Calculated properties

Within DFT-r2SCAN, Mg8IrAu2 in C2/m, no. 12 is found to have an ε″ (interband, 0.5 eV) of 78, an ε″ (interband, 0.75 eV) of 54, an ε″ (interband, 1 eV) of 40, an ε″ (interband, 1.25 eV) of 28, an ε″ (interband, 1.5 eV) of 18 and an ε″ (interband, 2 eV) of 13.

Bi2CdHfO6 in R3, no. 146 was studied in DFT-r2SCAN, where its convex hull distance ΔE_hull equals 44 meV/atom, its E_coh equals 4.90 eV/atom, its density equals 9.08 g/cm³ and its formation energy with SOC equals -1.899 eV/atom.

C16H22ORu in P-1, no. 2 was studied in r2SCAN+rVV10, where its electron band mass equals 2.70 m_0.

W3Ge in Pm-3n, no. 223 (non-spin-polarized) was studied in DFT-r2SCAN, where its E_f equals 0.18 eV/atom.

The (001) surface of BaCuP2O7 in P-1 (ending in BaO over PO2) was studied in DFT-r2SCAN, where its sphere-integrated magnetisation of the outermost copper atoms equals 0.71 μ_B.

Within r2SCAN+rVV10, amorphous arsenic-antimony-tellurium (34 at.% As, 8 at.% Sb and 58 at.% Te) (remark: a learned potential made the glass) is found to have a density of 5.55 g/cm³.

Ca2CdN2 in I4/mmm, no. 139 was studied in DFT-r2SCAN, where its Cd 4d orbital occupancy per atom equals 9.9, its occupied Cd 4d band center relative to the valence band maximum equals -8.96 eV, its N 2p orbital occupancy per atom equals 4.7 and its occupied N 2p band center relative to the valence band maximum equals -1.66 eV.

CaInGa in P63mc, no. 186 was studied in DFT-r2SCAN, where its R(450 nm) equals 64 %, its R(550 nm) equals 70 %, its R(633 nm) equals 68 % and its R(650 nm) equals 66 %.

Rb2TlGe2Cl7 in C2/m, no. 12 was studied in r2SCAN+rVV10 shifted to the HSE06 gap, where its calculated absorption onset relative to the band gap equals 0.02 eV, its direct optical absorption onset E_onset at 10 μm⁻¹ equals 3.00 eV, its direct absorption coefficient at 589 nm equals 0.00 per μm and its ideal solar cell efficiency η (thickness L = 0.5 μm, direct absorption) equals 17.2 %.

Within DFT-r2SCAN, palladium diphosphide in C2/c, no. 15 (evaluated at temperature T = 600 K) is found to have a κL along a of 16 W m⁻¹ K⁻¹, a lattice thermal conductivity along the b axis of 21 W m⁻¹ K⁻¹ and a κL,c of 22 W m⁻¹ K⁻¹.

YTi2Al20 in Fd-3m, no. 227 was studied in DFT-r2SCAN, where its bulk modulus equals 95 GPa.

Within r2SCAN+rVV10, Rb2CuTaS4 in Fddd, no. 70 (evaluated at temperature T = 300 K) is found to have a cubic-to-harmonic force ratio in percent at classical thermal displacements of 20, a percentage contribution of four-phonon processes to the scattering of heat-carrying phonons of 18 and a percentage of κ_lat carried by phonon coherences of 13.

Within DFT-PBEsol, gittinsite (CaZrSi2O7) (remark: without LO-TO splitting) is found to have a highest phonon wavenumber at q = 0 (without LO–TO splitting) of 1017 1/cm.

Within DFT-r2SCAN, TaFeRh6 in P4/mmm (remark: metallic, and in good metals electrons carry most of the heat) is found to have a K/G of 1.86, a longitudinal wave speed cL of 5.99 km/s, a transverse sound velocity of 3.35 km/s, a Debye-averaged speed of sound of 3.73 km/s, a Debye temperature θD of 461 K and a minimum lattice thermal conductivity of 1.2 W m⁻¹ K⁻¹.

Within r2SCAN+rVV10 with HSE06 band edges, a cubic zinc gallate (100)/cubic germanium(100) junction is found to have an Ev(ZnGa2O4) - Ev(Ge) of -3.57 eV and an Ec(ZnGa2O4) - Ec(Ge) of 0.179 eV.

Ni5SnGe in P4/mmm was studied in DFT-r2SCAN, where its volume-normalised absorption cross-section of a small spherical particle in water over 400–700 nm equals 21 μm²/μm³ and its volume-normalised absorption cross-section of a small spherical particle in water over 700–1350 nm equals 3.7 μm²/μm³.

Within r2SCAN+U and HSE06, Ge2VO6 in C2/c is found to have a highest polar longitudinal optical phonon frequency of 1002 1/cm.

Within HSE12s, CrPd6Au2 in C2/m (remark: not the ground state) is found to have a density of electronic states g(E) within roughly 0.2 eV on either side of the Fermi level of 0.347 states/eV per atom, a spin polarization around the Fermi energy of 29.82 % and a largest atomic spin magnetic moment of 3.716 μ_B.

A H(i) center in cubic boron arsenide was studied in DFT-r2SCAN, where its charge-state transition level (+1/0) referenced to the VBM equals 0.33 eV and its acceptor ionization energy (0/−1) equals 0.76 eV.

Within DFT-r2SCAN, Ca2PtAg in Fm-3m, no. 225 is found to have a DOS(EF) of 0.53 per eV per atom.

Within DFT-r2SCAN, amorphous Sn0.6Sc0.4O1.8 on SiGe3 (remark: a learned potential made the glass; this method failed its lab check) is found to have a ρ (insulator) of 5.154 g/cm³ and an ε∞ of the gate dielectric of 3.927.

K3PaF7 in Cm, no. 8 was studied in DFT-r2SCAN, where its net spin moment equals 0.09 μB per atom.

Bi3Ga5O12 in Ia-3d, no. 230 was studied in DFT-r2SCAN, where its per-axis rms displacement of Bi atoms from equilibrium at 298 K equals 0.095 Å, its per-axis rms displacement of Ga atoms from equilibrium at 298 K equals 0.067 Å and its per-axis rms displacement of O atoms from equilibrium at 298 K equals 0.081 Å.

BaSrAl2Si2 in P-3m1, no. 164 was studied in DFT-r2SCAN, where its L* value equals 67, its CIELAB red-green coordinate a* equals -2, its b* (CIELAB color) equals -4 and its chroma C* equals 5.

Within DFT-PBEsol, CoAg5 in Cmmm (remark: not the ground state) is found to have a mean atomic volume of 15.8 Å³ per atom.

Within r2SCAN+U, Ni3TeO6 in R3 is found to have a directionally averaged linear thermal expansion coefficient αL at 100 K of 2.7 ×10⁻⁶ K⁻¹, a directionally averaged linear thermal expansion coefficient αL at 200 K of 5.8 ×10⁻⁶ K⁻¹, a directionally averaged linear thermal expansion coefficient αL at 300 K of 7.5 ×10⁻⁶ K⁻¹, a directionally averaged linear thermal expansion coefficient αL at 400 K of 8.4 ×10⁻⁶ K⁻¹, a directionally averaged linear thermal expansion coefficient αL at 500 K of 8.9 ×10⁻⁶ K⁻¹ and a directionally averaged linear thermal expansion coefficient αL at 700 K of 9.3 ×10⁻⁶ K⁻¹.

Within DFT-r2SCAN, LaGe3 in P63/mmc, no. 194 is found to have a bare Drude plasma energy of 6.02 eV, a lowest principal unscreened plasma frequency of 3.79 eV, a lowest plasmon frequency of 14.09 eV, a solar absorptance αs (opaque) of 36 %, a light transmittance τv of a 10 nm layer of 17 % and a spectral width of the hyperbolic regime of 0.16 eV.

Within optB88-vdW, BeZn3Se4 in Pm, no. 6 (+2.4% biaxial strain parallel to (010), zero out-of-plane strain) is found to have a calculated Eg^dir of 1.408 eV.

crystalline CrNb on amorphous ZrO2 with 2 O/nm² between them was studied in r2SCAN with HSE06 band edges (remark: a learned potential made the glass; doubtful), where its p-type Schottky barrier height equals 4.025 eV.

Within DFT-r2SCAN, HfPdAu4 in C2/m is found to have a R(450 nm) of 47 %, a R(550 nm) of 51 %, a R(633 nm) of 54 % and a R(650 nm) of 54 %.

Na2LiRhH6 in P-3m1, no. 164 was studied in DFT-r2SCAN, where its band-gap shift per unit pressure equals -73.3 meV/GPa, its calculated change in band gap per unit volumetric strain equals 1.56 eV, its calculated derivative of the smallest direct gap with respect to ln V equals -0.01 eV and its bulk modulus under hydrostatic loading equals 21.3 GPa.

CoV5O12 in P1 was studied in r2SCAN+U, where its band-gap shift per unit pressure equals -24.0 meV/GPa, its calculated change in band gap per unit volumetric strain equals 1.64 eV, its calculated derivative of the smallest direct gap with respect to ln V equals 1.21 eV, its logarithmic volume derivative of the magnetic moment equals -0.07 and its bulk modulus under hydrostatic loading equals 68.2 GPa.